Computed values

| Compound | Symmetry | Method | Remark | Result |
|---|---|---|---|---|
| CoPt | No. 51 | r2SCAN | - | magnetic moment 2.6 μB/formula unit |
| Cs3NaSe | Pm-3m | PBE | - | total magnetic moment 0.00 μB per formula unit |
| NiMn<sub>2</sub>F<sub>6</sub> | No. 2 | r2SCAN+U | - | net magnetisation 8.00 μB per formula unit |
| lithium tetrafluoroaluminate | No. 14 | r2SCAN+rVV10 | - | net magnetic moment per f.u. 0.00 Bohr magnetons |
| Tl<sub>3</sub>Cu<sub>2</sub>PdF<sub>9</sub> | No. 164 | r2SCAN | - | total magnetic moment 0.00 μB/formula unit |
| FeNi | Pm-3m | PBE | - | net magnetisation 3.5 μB per formula unit |
| La<sub>2</sub>SbO | No. 129 | r2SCAN | - | net magnetic moment per f.u. 0.00 Bohr magnetons |
| W<sub>2</sub>ReRh<sub>3</sub> | No. 51 | r2SCAN | - | total magnetic moment per formula unit 0.00 μB |
| Sr<sub>6</sub>P<sub>3</sub>N | No. 148 | r2SCAN | - | magnetic moment 0.00 μB per formula unit |
| RbScSe<sub>2</sub> | No. 166 | r2SCAN | - | net magnetic moment 0.00 μB per formula unit |
| TiPd<sub>2</sub>Co | No. 123 | SCAN+rVV10 | - | net magnetic moment 0.84 μB/formula unit |
| Pb<sub>16</sub>Zr<sub>4</sub>Ti<sub>12</sub>O<sub>47</sub>Se | No. 107 | r2SCANh | - | total spin moment 0.00 μB/formula unit |
| Ni<sub>8</sub>Rh<sub>6</sub>Pt | No. 2 | r2SCAN | - | net magnetic moment 12.94 μB/formula unit |
| Mg<sub>5</sub>Re<sub>2</sub>H<sub>12</sub> | No. 166 | r2SCAN | - | net magnetic moment 0.00 μB/formula unit |
| Li<sub>3</sub>Zn<sub>3</sub>Si | No. 164 | r2SCAN+rVV10 | - | net magnetic moment 0.00 μB per formula unit |
| BiRuSc<sub>2</sub>O<sub>6</sub> | No. 146 | PBE | another spin order may be lower | magnetic moment per formula unit 1.0 μB |
| GdPd<sub>2</sub>Al<sub>3</sub> | No. 191 | mBEEF | other calculations of this phase find no net moment | magnetic moment 7.27 μB per formula unit |
| Ti<sub>2</sub>CuSb<sub>3</sub> | No. 115 | r2SCAN | the magnetic order is undecided | net magnetic moment per f.u. 0.49 Bohr magnetons |
| Ga4As3P | P-43m | r2SCAN | - | magnetic moment 0.00 μB/formula unit |
| MgHfBr<sub>6</sub> | No. 148 | r2SCAN+rVV10 | - | total spin moment 0.00 μB per formula unit |
| OsSbS | P21/c | r2SCAN+rVV10 | - | total spin moment per formula unit 0.00 μB |
| ScPt12B6 | Cmc21 | r2SCAN | - | net moment 0.00 μB/formula unit |
| potassium hexafluoroantimonate | No. 225 | PBE | - | total spin moment 0.00 μB/formula unit |
| Y<sub>3</sub>Ni<sub>4</sub>Ge<sub>4</sub> | No. 71 | PBE | - | total spin moment 0.00 μB per formula unit |
| Ru<sub>3</sub>Ni<sub>7</sub> | No. 12 | PBEsol | another spin order may be lower | net magnetic moment 1.06 μB/formula unit |
| Gd<sub>3</sub>SbO<sub>7</sub> | No. 63 | r2SCAN | the magnetic order is undecided | total spin moment 0.00 μB/formula unit |
| CoZn<sub>2</sub>Al<sub>6</sub> | No. 139 | r2SCAN | - | total magnetic moment 0.00 μB per formula unit |
| distrontium rhodate | No. 139 | r2SCAN | the magnetic order is undecided | total magnetic moment 1.11 μB per formula unit |
| KRaGaTe<sub>5</sub> | No. 140 | r2SCAN+rVV10 | - | magnetic moment per formula unit 0.00 μB |
| Ti<sub>3</sub>Mn<sub>2</sub>Ga<sub>6</sub> | No. 59 | r2SCAN | - | net magnetic moment per f.u. 0.00 Bohr magnetons |
| SrCa3PtO6 | R-3c | r2SCAN | - | total spin moment 0.00 μB per formula unit |
| LaFeO<sub>2</sub>S | No. 123 | PBE | another spin order may be lower | total spin moment 3.23 μB per formula unit |